Crystal, Symmetry, Functional, Cell volume (64 atoms) [Å³], Volume per atom [Å³]
orthorhombic Pb2Cd6Se4TeS3, "Fmm2, No. 42", r2SCAN meta-GGA, 1968, 30.75